First-principles data

[r2SCAN+rVV10] orthorhombic silicon(IV) selenide (SiSe2): static bulk modulus B0 = 12 GPa, B(0 K) = 12 GPa, B(300 K) = 9.3 GPa, isobaric heat capacity at 300 K = 67.5 J/(mol K), specific heat capacity at 300 K = 0.363 J g⁻¹ K⁻¹
[r²SCAN] RuPd₂Pt₉ (#123): hull distance = 9 meV atom⁻¹, cohesive energy = 5.49 eV atom⁻¹, density of states at the Fermi level = 1.45 per eV per atom, bare electronic specific heat coefficient γ = 41.0 mJ/(mol K²), mass per unit volume = 18.95 g/cm³, formation energy with SOC = -0.017 eV atom⁻¹
[PBEsol+DMFT] FeCoTe₄ (#10), two-dimensional (2D) nanosheet, 2L: Sommerfeld constant = 45.606 mJ/(mol K²)
[r²SCAN] Mg₃Pd₇P₄ (#12): hull distance = 64 meV atom⁻¹, cohesive energy = 3.98 eV atom⁻¹, density of states at the Fermi level = 0.42 per eV per atom, bare electronic specific heat coefficient γ = 14.0 mJ/(mol K²), mass per unit volume = 7.16 g/cm³
[r²SCAN] V3MnRu2 (P4/mmm): hull distance = 48 meV atom⁻¹, cohesive energy = 5.25 eV atom⁻¹, density of states at the Fermi level = 0.85 per eV per atom, bare electronic specific heat coefficient γ = 12.06 mJ/(mol K²), mass per unit volume = 8.54 g/cm³
[r²SCAN] TlV3S5 (C2/m): hull distance = 10 meV atom⁻¹, cohesive energy = 4.54 eV atom⁻¹, density of states at the Fermi level = 0.16 per eV per atom, bare electronic specific heat coefficient γ = 3.33 mJ/(mol K²), mass per unit volume = 4.98 g/cm³, formation energy with SOC = -1.096 eV atom⁻¹
[r²SCAN] CoNi₂Cu (#166): hull distance = 38 meV atom⁻¹, cohesive energy = 4.46 eV atom⁻¹, density of states at the Fermi level = 0.83 per eV per atom, bare electronic specific heat coefficient γ = 7.76 mJ/(mol K²), mass per unit volume = 9.24 g/cm³
[PBEsol+DMFT] LaCo₂SiN (#63): Sommerfeld constant = 19.185 mJ/(mol K²)
[r²SCAN] Mg₃Bi (#139): hull distance = 116 meV atom⁻¹, cohesive energy = 1.94 eV atom⁻¹, density of states at the Fermi level = 0.36 per eV per atom, bare electronic specific heat coefficient γ = 3.36 mJ/(mol K²), mass per unit volume = 4.86 g/cm³, formation energy with SOC = -0.062 eV atom⁻¹
[r²SCAN] Sr2Pd2Cu (C2/c): hull distance = 9 meV atom⁻¹, cohesive energy = 3.61 eV atom⁻¹, density of states at the Fermi level = 0.31 per eV per atom, bare electronic specific heat coefficient γ = 3.70 mJ/(mol K²), mass per unit volume = 6.48 g/cm³
[PBEsol+DMFT] IrRhIn₂ (#225), (110) facet, film 4.5 angstroms in thickness: Sommerfeld constant = 7.300 mJ/(mol K²)
[r²SCAN] HfTa3C2As2 (P3m1): hull distance = 1 meV atom⁻¹, cohesive energy = 7.20 eV atom⁻¹, density of states at the Fermi level = 0.23 per eV per atom, bare electronic specific heat coefficient γ = 4.32 mJ/(mol K²), mass per unit volume = 12.8 g/cm³, formation energy with SOC = -0.797 eV atom⁻¹
[r²SCAN] Lu₂GeO₅ (#15): heat capacity at constant volume (50 K) = 31.2 J/(mol K), heat capacity at constant volume (100 K) = 72.8 J/(mol K), heat capacity at constant volume (200 K) = 124.8 J/(mol K), heat capacity at constant volume (298 K) = 152.8 J/(mol K), heat capacity at constant volume (600 K) = 184.0 J/(mol K), heat capacity at constant volume (1000 K) = 193.6 J/(mol K)
[r²SCAN] cordierite (Mg₂Al₄Si₅O₁₈): phonon contribution to the entropy (T = 50 K) = 17 J/(mol K), phonon contribution to the entropy (T = 100 K) = 81 J/(mol K), phonon contribution to the entropy (T = 200 K) = 246 J/(mol K), phonon contribution to the entropy (T = 298 K) = 403 J/(mol K), phonon contribution to the entropy (T = 600 K) = 783 J/(mol K), phonon contribution to the entropy (T = 1000 K) = 1116 J/(mol K) [lab value: standard entropy 97.3 cal/(mol K) (cordierite, 298 K)]
[PBEsol+DMFT] NiAl4Si (P4/mmm): Sommerfeld constant = 4.938 mJ/(mol K²)
[r²SCAN] Ca₂Zn₄Ge₃Si (#115): hull distance = 40 meV atom⁻¹, cohesive energy = 2.99 eV atom⁻¹, density of states at the Fermi level = 0.19 per eV per atom, bare electronic specific heat coefficient γ = 4.4 mJ/(mol K²), mass per unit volume = 5.20 g/cm³
[PET-OMat, harmonic, on a structure that the potential relaxed and DFT didn't] CaPtOF₂ (#25): MLIP ratio of the top to the bottom of the first phonon gap (1 if gapless) = 1.02, zero-point energy from a machine-learned potential = 50.0 meV atom⁻¹, vibrational entropy at 298 K by a learned potential = 124.0 J/(mol K)
[r²SCAN] Sr2Ag4Sn3Sb (P-4m2): hull distance = 83 meV atom⁻¹, cohesive energy = 3.11 eV atom⁻¹, density of states at the Fermi level = 0.38 per eV per atom, bare electronic specific heat coefficient γ = 9.0 mJ/(mol K²), mass per unit volume = 6.98 g/cm³, formation energy with SOC = -0.371 eV atom⁻¹
[r²SCAN] Sc₆ZnSn₂ (#189): hull distance = 25 meV atom⁻¹, cohesive energy = 4.09 eV atom⁻¹, density of states at the Fermi level = 0.55 per eV per atom, bare electronic specific heat coefficient γ = 11.61 mJ/(mol K²), mass per unit volume = 4.60 g/cm³, formation energy with SOC = -0.522 eV atom⁻¹
[r²SCAN] Nb₆IrPt (#200): mean coefficient of linear thermal expansion at T = 300 K = 5.928 ppm/K, mode-averaged Grüneisen parameter at T = 300 K = 1.719, constant-pressure heat capacity at 300 K = 195.76 J/(mol K), entropy (298.15 K) = 274.56 J/(mol K)
[r²SCAN] K₂LiPt₂O₆ (#12): hull distance = 6 meV atom⁻¹, cohesive energy = 4.08 eV atom⁻¹, density of states at the Fermi level = 0.48 per eV per atom, bare electronic specific heat coefficient γ = 12.5 mJ/(mol K²), mass per unit volume = 6.35 g/cm³, formation energy with SOC = -1.227 eV atom⁻¹
[r²SCAN] Ca3Ag4Sn4 (Immm): hull distance = 37 meV atom⁻¹, cohesive energy = 3.22 eV atom⁻¹, density of states at the Fermi level = 0.25 per eV per atom, bare electronic specific heat coefficient γ = 6.5 mJ/(mol K²), mass per unit volume = 6.41 g/cm³, formation energy with SOC = -0.427 eV atom⁻¹
[r²SCAN] CrCoRh₆ (#123): hull distance = 19 meV atom⁻¹, cohesive energy = 5.17 eV atom⁻¹, density of states at the Fermi level = 0.89 per eV per atom, bare electronic specific heat coefficient γ = 16.72 mJ/(mol K²), mass per unit volume = 11.31 g/cm³
[a learned potential, harmonic, on a structure that the potential relaxed and DFT didn't] MoO₂F₂ (molybdenum dioxydifluoride) (#161): MLIP ratio of the top to the bottom of the first phonon gap (1 if gapless) = 1.03, zero-point energy from a machine-learned potential = 70.5 meV atom⁻¹, vibrational entropy at 298 K by a learned potential = 112.0 J/(mol K)